According to r²SCAN+rVV10, Ag2 Cu1 Ge1 Te4 [I-4, no. 82] has a bulk resistivity times mean free path along the axis where the product is largest of 27.6 ×10⁻¹⁶ Ω m².

At the r²SCAN+U level, Ni1 O6 Ru1 Sb1 [P-31c, no. 163] (for T = 600 K) shows a lattice thermal conductivity κL in the a direction of 5.7 W m-1 K-1, a b-axis lattice thermal conductivity of 5.7 W m-1 K-1 and a κph ∥ c of 3.8 W m-1 K-1.